We ran DFT (r2SCAN) on VCrGe (space group Pnma) and found that its nearest neighbours (Cr–Ge) is 2.52 Å and its nearest neighbours (V–Ge) is 2.66 Å.
We ran hybrid DFT (HSE06) on LaZn<sub>2</sub>PN<sub>4</sub> (space group I-42m) and found that its calculated least direct gap is 3.70 eV.